Simulation summary

Compound, Space group, System, Theory, Remark, Result
chalcopyrite P2SnZn, -, oxygen-on-phosphorus substitution (O_P), r²SCAN with HSE06 band edges, further charges may be stable, (+/−) CTL above the VBM 0.92 eV; (+/−) CTL below the CBM 0.76 eV
Na4HgP2, R-3m, P on Hg's site, r²SCAN+rVV10 with HSE06 band edges, -, (+/0) CTL above the VBM 0.45 eV; (+/0) CTL below the CBM 1.13 eV; (0/−) CTL above the VBM 1.42 eV; (0/−) CTL below the CBM 0.16 eV
β-GaS, P63/mmc, Cl on S's site, r²SCAN+rVV10 with HSE06 band edges, -, (+/0) CTL above the VBM 1.57 eV; (+/0) CTL below the CBM 0.83 eV; (0/−) CTL above the VBM 1.70 eV; (0/−) CTL below the CBM 0.70 eV
pyrite-type MgSe2, Pa-3, interstitial hydrogen atom (H_i), HSE06, -, (+/−) CTL above the VBM 1.12 eV; (+/−) CTL below the CBM 1.52 eV
MgCdTe2, Cm, "Co on Mg's site, site 2a at 0.25 0 0.75", r²SCAN+rVV10 with HSE06 band edges, -, (0/−) CTL above the VBM 1.82 eV; (0/−) CTL below the CBM 0.57 eV
CuKS, Pnma, interstitial potassium (K_i), HSE06, -, (+/0) CTL above the VBM 2.73 eV; (+/0) CTL below the CBM 0.21 eV
CaP2SrZn, Cmc2_1, lanthanum-on-strontium substitution (La_Sr), HSE06, -, (+/0) CTL above the VBM 0.97 eV; (+/0) CTL below the CBM 0.03 eV
cubic O3Sc2, -, nitrogen–zirconium defect pair (N_O–Zr_Sc), PBE0, -, (3+/2+) CTL above the VBM 1.80 eV; (2+/+) CTL above the VBM 1.95 eV; (+/0) CTL above the VBM 2.03 eV; (0/2−) CTL above the VBM 5.86 eV
scheelite-type MoO4Sr, I4_1/a, interstitial oxygen (O_i), r²SCAN with HSE06 band edges, further charges may be stable, (+/0) CTL above the VBM 1.16 eV; (+/0) CTL below the CBM 4.09 eV; (0/−) CTL above the VBM 3.22 eV; (0/−) CTL below the CBM 2.03 eV; (−/2−) CTL above the VBM 3.45 eV; (−/2−) CTL below the CBM 1.79 eV
ZB AsGa, -, tungsten-on-gallium substitution (W_Ga), r²SCAN with HSE06 band edges, -, (+/0) CTL above the VBM 0.88 eV; (+/0) CTL below the CBM 0.48 eV; (0/−) CTL above the VBM 1.22 eV; (0/−) CTL below the CBM 0.14 eV
YZnPO, R-3m, Al on Zn's site, r²SCAN with HSE06 band edges, -, (+/0) CTL above the VBM 1.81 eV; (+/0) CTL below the CBM 0.23 eV; (0/−) CTL above the VBM 1.85 eV; (0/−) CTL below the CBM 0.19 eV
scheelite-type CrO4Sr, -, lithium-on-strontium substitution (Li_Sr), HSE06, -, (+/−) CTL above the VBM 1.19 eV; (+/−) CTL below the CBM 2.66 eV
alpha-Ge, -, gallium-vacancy complex (Ga_Ge–V_Ge), r2SCAN, -, (−/2−) CTL above the VBM 0.26 eV; (2−/3−) CTL above the VBM 0.45 eV
LuTe2Tl, R-3m, iron-on-lutetium substitution (Fe_Lu), r²SCAN+rVV10 with HSE06 band edges, further charges may be stable, (−/2−) CTL above the VBM 0.62 eV; (−/2−) CTL below the CBM 0.34 eV
NbOF3, Cmcm, interstitial O, HSE06, -, (2+/+) CTL above the VBM 0.43 eV; (2+/+) CTL below the CBM 3.61 eV; (+/0) CTL above the VBM 1.92 eV; (+/0) CTL below the CBM 2.12 eV; (0/2−) CTL above the VBM 3.14 eV; (0/2−) CTL below the CBM 0.90 eV
bixbyite In2O3, Ia-3, zirconium–fluorine defect pair (Zr_In–F_i), HSE06, -, (+/0) CTL above the VBM 0.69 eV; (+/0) CTL below the CBM 1.91 eV
Ga2MgN4Si, I-42m, aluminum-on-magnesium substitution (Al_Mg), r²SCAN with HSE06 band edges, -, (+/0) CTL above the VBM 4.15 eV; (+/0) CTL below the CBM 0.05 eV
GaAlSb2, P-4m2, C on Sb's site, HSE06, -, (0/−) CTL above the VBM 0.02 eV; (0/−) CTL below the CBM 1.08 eV
CaAgScS3, P21/m, Zr on Sc's site, HSE06, -, (+/0) CTL above the VBM 1.53 eV; (+/0) CTL below the CBM 0.03 eV
Al2Cu2Se3Te, C2, "nitrogen-on-selenium substitution (N_Se), 2b site (0, 0.76, 0.5)", r²SCAN with HSE06 band edges, -, (0/−) CTL above the VBM 0.08 eV; (0/−) CTL below the CBM 2.01 eV
GaLa3Se7Zn, P6_3, gallium-on-zinc antisite defect (Ga_Zn), HSE06, -, (+/0) CTL above the VBM 1.18 eV; (+/0) CTL below the CBM 1.28 eV; (0/−) CTL above the VBM 1.39 eV; (0/−) CTL below the CBM 1.06 eV
H3LiO5S, Pna2_1, interstitial oxygen (O_i), r²SCAN with HSE06 band edges, -, (2+/+) CTL above the VBM 0.26 eV; (2+/+) CTL below the CBM 7.43 eV; (+/0) CTL above the VBM 1.95 eV; (+/0) CTL below the CBM 5.74 eV; (0/−) CTL above the VBM 2.19 eV; (0/−) CTL below the CBM 5.50 eV
GeO4Ti, Cmmm, missing titanium atom (V_Ti), r²SCAN with HSE06 band edges, -, (0/4−) CTL above the VBM 1.18 eV; (0/4−) CTL below the CBM 1.72 eV
CaGa2P2, P6_3/mmc, germanium-on-phosphorus substitution (Ge_P), HSE06, -, (0/−) CTL above the VBM 0.01 eV; (0/−) CTL below the CBM 0.75 eV